Sr₂RuPt₃Ge₄ in P4̄m2 | r2SCAN | modulus of rigidity (G): 50.4 GPa | E: 132 GPa | ν: 0.31 | mass density: 9.92 g/cm^3 | bulk modulus: 116 GPa | universal anisotropy index A^U: 0.13
neptunyl(VI) fluoride in R3̄m | r²SCAN+rVV10 | modulus of rigidity (G): 19.6 GPa | E: 51.1 GPa | ν: 0.30 | mass density: 6.74 g/cm^3 | bulk modulus: 17.2 GPa | universal anisotropy index A^U: 6.1 [measured: density 6.41 g/cm³ (calculated from X-ray cell, X-ray diffraction)]
Sr₂SiS₄ in P2₁ | r2SCAN | modulus of rigidity (G): 19 GPa | E: 49 GPa
ZnCrIrO₆ in P4₂nm | r2SCAN | modulus of rigidity (G): 81.8 GPa | E: 217 GPa | ν: 0.32 | mass density: 7.33 g/cm^3 | bulk modulus: 203 GPa | universal anisotropy index A^U: 2.5